Calculated properties

PdIn2GeTe5 (P-3m1) was studied in r2SCAN+rVV10, where its unit cell volume equals 2143 Å³ and its number of atoms in the cell equals 72. Within r2SCAN meta-GGA, tetragonal Zr2CoH5 (P4/ncc) is found to have a unit cell volume of 268.2 Å³ and a number of formula units Z of 4. trigonal BaMgHgP2 (P3m1) was studied in r2SCAN+rVV10, where its unit cell volume (Z = 1) equals 124.8 Å³. Within MACE-MPA-0 (machine-learned potential), AgSbTe2 (P4/mmm) is found to have a unit cell volume (Z = 1) of 115.8 Å³. Within r2SCAN+SOC, trigonal Pb4Bi (P-3m1) is found to have a unit cell volume (5 atoms) of 158.0 Å³. Within HSE06 hybrid DFT, LiCu2TaTe4 (P-42m) is found to have a unit cell volume (8 atoms) of 239.7 Å³. orthorhombic Ta7Mo (Cmmm) was studied in r2SCAN meta-GGA, where its unit cell volume equals 284.3 Å³ and its number of atoms in the cell equals 16. orthorhombic CsAgCl2 was studied in HSE06+D3, where its unit cell volume equals 459.0 Å³, its number of atoms in the cell equals 16 and its volume per atom equals 28.69 Å³. rhombohedral GaAlSb2 (R3m) was studied in PET-OMAD-S (machine-learned potential), where its unit cell volume (hexagonal axes) equals 345.9 Å³ and its number of atoms in the cell equals 12. cubic BaB6 (barium hexaboride) (Pm-3m) was studied in AM05, where its unit cell volume equals 76.44 Å³ and its number of atoms in the cell equals 7. hexagonal Sc3Zn4Si2 (P-62m) was studied in HSE06 hybrid DFT, where its unit cell volume equals 150.2 Å³ and its number of atoms in the cell equals 9. orthorhombic MnSn2TaO8 (Immm) was studied in r2SCAN meta-GGA, where its unit cell volume equals 561.0 Å³ and its number of formula units Z equals 4. Within r2SCAN+rVV10, AgBi2Se3Cl (P21/m) is found to have a unit cell volume of 356.0 Å³ and a number of atoms in the cell of 14. Within r2SCAN+D3(BJ), orthorhombic C3O2 (carbon suboxide) (Cmce) is found to have a unit cell volume (Z = 4) of 285.5 Å³ and a volume per atom of 14.27 Å³. Within PET-OMat-S (machine-learned potential), trigonal Co2PtTe6 (P-31m) is found to have a unit cell volume of 217.3 Å³ and a number of formula units Z of 1. Within vdW-DF-cx, tetragonal SrCaHf2O6 (P4/mmm) is found to have a unit cell volume (10 atoms) of 138.0 Å³.